{"compound": "monoclinic Mg8NbSb3N12", "space_group": "P2", "method": "r2SCAN", "unit-cell volume (Z = 1) [Å³]": 255.6}
{"compound": "BaCaScTaO6", "space_group": "F-43m", "method": "PBEsol", "unit-cell volume (Z = 4) [Å³]": 531.5}